First-principles data

Task: estimate the PET-OMAD-S (machine-learned potential) result for Al5As3InSb3 in P3m1, no. 156.
Answer: Voigt–Reuss–Hill shear modulus 28.91 GPa, aggregate Young's modulus Y (VRH) 73.79 GPa, C11 98.69 GPa, C12 34.88 GPa, C13 29.95 GPa and C33 107.4 GPa

Task: estimate the PET-OMat-S (machine-learned potential) result for Co6MoPt in P4/mmm, no. 123.
Answer: Voigt–Reuss–Hill shear modulus 108.0 GPa, aggregate Young's modulus Y (VRH) 265.6 GPa, C11 250.9 GPa, C12 126.9 GPa, C13 120.6 GPa and C33 239.8 GPa

Task: estimate the MACE-MPA-0 (machine-learned potential) result for Sc2Co2Al in Immm.
Answer: Voigt–Reuss–Hill shear modulus 42.57 GPa, aggregate Young's modulus Y (VRH) 112.5 GPa, Poisson's ratio (Hill) 0.322, longitudinal sound speed in the polycrystalline material 5.750 km s⁻¹, transverse acoustic velocity v_T in polycrystalline form 2.947 km s⁻¹ and Θ_D (elastic) 390.8 K

Task: estimate the PET-OMat-S (machine-learned potential) result for FeInSc2 in P4/mmm, no. 123.
Answer: Voigt–Reuss–Hill shear modulus 43.64 GPa, aggregate Young's modulus Y (VRH) 111.3 GPa, C11 153.9 GPa, C12 41.10 GPa, C13 60.78 GPa and C33 110.9 GPa

Q: What does PET-OMAD-S (machine-learned potential) give for stannite Cu2GeHgTe4 in I-42m, no. 121?
A: The Voigt–Reuss–Hill shear modulus is 18.14 GPa, the aggregate Young's modulus Y (VRH) is 48.69 GPa, the C11 is 67.19 GPa, the C12 is 44.99 GPa, the C13 is 43.80 GPa and the C33 is 63.50 GPa.

Q: What does HSE06 give for Ag3Bi2CsRb2 in R-3m, no. 166?
A: The Voigt–Reuss–Hill shear modulus is 7.96 GPa, the aggregate Young's modulus Y (VRH) is 20.42 GPa, the C11 is 26.11 GPa, the C12 is 9.12 GPa, the C13 is 10.66 GPa and the C33 is 28.01 GPa.

Q: What does MACE-MPA-0 (machine-learned potential) give for NaRbS in P-6m2, no. 187?
A: The Voigt–Reuss–Hill shear modulus is 9.29 GPa, the aggregate Young's modulus Y (VRH) is 24.20 GPa, the C11 is 44.91 GPa, the C12 is 25.92 GPa, the C13 is 5.74 GPa and the C33 is 30.60 GPa.

Q: What does PBEsol give for CsAsN2 in Fd-3m?
A: The Voigt–Reuss–Hill shear modulus is 71.66 GPa, the aggregate Young's modulus Y (VRH) is 177.5 GPa, the C11 is 165.1 GPa, the C12 is 86.99 GPa, the C44 is 107.5 GPa and the Poisson's ratio (Hill) is 0.238.

Q: What does PET-OMAD-S (machine-learned potential) give for CsInSe3 in Cc?
A: The Voigt–Reuss–Hill shear modulus is 5.50 GPa, the aggregate Young's modulus Y (VRH) is 14.21 GPa, the Poisson's ratio (Hill) is 0.292, the longitudinal sound speed in the polycrystalline material is 2.008 km s⁻¹, the transverse acoustic velocity v_T in polycrystalline form is 1.089 km s⁻¹ and the Θ_D (elastic) is 110.9 K.

Task: estimate the PBEsol result for As2GeO8Pb in C2/m, no. 12.
Answer: Voigt–Reuss–Hill shear modulus 43.67 GPa, aggregate Young's modulus Y (VRH) 108.5 GPa, Poisson's ratio (Hill) 0.243, longitudinal sound speed in the polycrystalline material 4.717 km s⁻¹ and transverse acoustic velocity v_T in polycrystalline form 2.749 km s⁻¹

Task: estimate the PET-OMAD-S (machine-learned potential) result for Cd2GaZr in I4/mmm, no. 139.
Answer: Voigt–Reuss–Hill shear modulus 17.71 GPa, aggregate Young's modulus Y (VRH) 49.77 GPa, C11 114.4 GPa, C12 113.3 GPa, C13 61.02 GPa and C33 105.3 GPa

Task: estimate the LDA result for Co4Ge4Nb3Ta in P-43m, no. 215.
Answer: Voigt–Reuss–Hill shear modulus 111.3 GPa, aggregate Young's modulus Y (VRH) 284.3 GPa, maximum zone-centre phonon frequency ω_max of the modelled cell 319.4 cm⁻¹, ΔH_mix relative to NbCoGe (F-43m) and TaCoGe (F-43m) -0.301 meV per atom, Poisson's ratio (Hill) 0.277 and longitudinal sound speed in the polycrystalline material 6.217 km s⁻¹

Task: estimate the PBEsol result for CoCs5O2Se in P4/mmm, no. 123.
Answer: Voigt–Reuss–Hill shear modulus 7.84 GPa, aggregate Young's modulus Y (VRH) 20.94 GPa, C11 36.93 GPa, C12 8.81 GPa, C13 14.45 GPa and C33 44.03 GPa

Q: What does PET-OMat-S (machine-learned potential) give for HfTiNi2Si8 in P2/m?
A: The Voigt–Reuss–Hill shear modulus is 62.25 GPa, the aggregate Young's modulus Y (VRH) is 160.7 GPa, the maximum zone-centre phonon frequency ω_max of the modelled cell is 424.7 cm⁻¹, the ΔH_mix relative to TiNiSi4 (R-3m) and HfNiSi4 (R-3m) is 6.839 meV per atom, the Poisson's ratio (Hill) is 0.290 and the longitudinal sound speed in the polycrystalline material is 6.402 km s⁻¹.

Task: estimate the PET-OMAD-S (machine-learned potential) result for Mo6PtRh in Pm-3, no. 200.
Answer: Voigt–Reuss–Hill shear modulus 91.57 GPa, aggregate Young's modulus Y (VRH) 246.3 GPa, C11 458.5 GPa, C12 167.7 GPa, C44 66.59 GPa and Poisson's ratio (Hill) 0.345

Q: What does SevenNet-l3i5 (machine-learned potential) give for AuBrRb2 in R-3m, no. 166?
A: The Voigt–Reuss–Hill shear modulus is 3.02 GPa, the aggregate Young's modulus Y (VRH) is 8.27 GPa, the C11 is 14.87 GPa, the C12 is 7.27 GPa, the C13 is 9.55 GPa and the C33 is 11.77 GPa.

Q: What does MACE-MPA-0 (machine-learned potential) give for Ca3N8SrZr4 in C2/m, no. 12?
A: The Voigt–Reuss–Hill shear modulus is 106.1 GPa, the aggregate Young's modulus Y (VRH) is 259.0 GPa, the maximum zone-centre phonon frequency ω_max of the modelled cell is 609.2 cm⁻¹, the Poisson's ratio (Hill) is 0.221, the longitudinal sound speed in the polycrystalline material is 7.548 km s⁻¹ and the transverse acoustic velocity v_T in polycrystalline form is 4.518 km s⁻¹.

Task: estimate the PET-OMat-S (machine-learned potential) result for TaNbB4 in Cmmm.
Answer: Voigt–Reuss–Hill shear modulus 205.8 GPa, aggregate Young's modulus Y (VRH) 496.0 GPa, maximum zone-centre phonon frequency ω_max of the modelled cell 778.4 cm⁻¹, energy relative to the ordered P6/mmm structure 0.857 meV per atom, Poisson's ratio (Hill) 0.205 and longitudinal sound speed in the polycrystalline material 7.657 km s⁻¹

Task: estimate the Stillinger-Weber (force field) result for Cd7Se5Te2 in R3m, no. 160.
Answer: Voigt–Reuss–Hill shear modulus 26.40 GPa, aggregate Young's modulus Y (VRH) 67.17 GPa, C11 85.05 GPa, C12 31.31 GPa, C13 29.32 GPa and C33 92.22 GPa

Q: What does HSE06 give for Cd2S3SeZn2 in Cm, no. 8?
A: The Voigt–Reuss–Hill shear modulus is 23.71 GPa, the aggregate Young's modulus Y (VRH) is 63.21 GPa, the Poisson's ratio (Hill) is 0.333, the longitudinal sound speed in the polycrystalline material is 4.489 km s⁻¹, the transverse acoustic velocity v_T in polycrystalline form is 2.246 km s⁻¹ and the Θ_D (elastic) is 262.1 K.

Task: estimate the PBEsol result for cotunnite-type Br2Pb in Pnma, no. 62 (under an applied pressure of 6 GPa).
Answer: Voigt–Reuss–Hill shear modulus 16.73 GPa, aggregate Young's modulus Y (VRH) 45.95 GPa, Poisson's ratio (Hill) 0.373, longitudinal sound speed in the polycrystalline material 3.234 km s⁻¹ and transverse acoustic velocity v_T in polycrystalline form 1.453 km s⁻¹

Q: What does SevenNet-0+D3(BJ) (machine-learned potential) give for H16O4P2Si6 in P-1, no. 2 (remark: doubtful: it relaxed to a cell whose proportions differ from the given one's by over 8%)?
A: The Voigt–Reuss–Hill shear modulus is 7.25 GPa, the aggregate Young's modulus Y (VRH) is 17.26 GPa and the Poisson's ratio (Hill) is 0.190.

Task: estimate the PET-OMat-S (machine-learned potential) result for CdS2Sn in P-3m1, no. 164.
Answer: Voigt–Reuss–Hill shear modulus 20.90 GPa, aggregate Young's modulus Y (VRH) 56.29 GPa, C11 88.58 GPa, C12 42.31 GPa, C13 42.81 GPa and C33 124.5 GPa

Q: What does PET-MAD-S 1.6 (machine-learned potential) give for Rb2I2BrCl3 in R3m?
A: The Voigt–Reuss–Hill shear modulus is 3.59 GPa, the aggregate Young's modulus Y (VRH) is 9.77 GPa, the maximum zone-centre phonon frequency ω_max of the modelled cell is 256.8 cm⁻¹, the ΔH_mix relative to RbIBr2 (R-3m) and RbICl2 (R-3m) is 3.215 meV per atom, the Poisson's ratio (Hill) is 0.360 and the longitudinal sound speed in the polycrystalline material is 2.126 km s⁻¹.